La2PdAl3 [R-3m]
functional: r2SCAN
unscreened plasma frequency: 4.19 eV
root mean square (RMS) electron velocity on the Fermi surface: 5.22 ×10⁵ m/s
resistivity–mean free path product (ρλ): 15.7 ×10⁻¹⁶ Ω m²
lowest plasma frequency ωp: 4.01 eV
maximum plasma energy ħω_p: 4.53 eV
product of resistivity and electron mean free path along the most favourable axis: 13.4 ×10⁻¹⁶ Ω m²

Sc5Co2Te [I4/mcm]
functional: r2SCAN
unscreened plasma frequency: 1.47 eV
root mean square (RMS) electron velocity on the Fermi surface: 1.56 ×10⁵ m/s
resistivity–mean free path product (ρλ): 39.2 ×10⁻¹⁶ Ω m²
lowest plasma frequency ωp: 1.43 eV
maximum plasma energy ħω_p: 1.49 eV
product of resistivity and electron mean free path along the most favourable axis: 37.3 ×10⁻¹⁶ Ω m²